Simulation summary

According to PBEsol+DMFT, Cu3BS4 in I-42m has an electronic specific-heat coefficient γ of 11.776 mJ/(mol K²).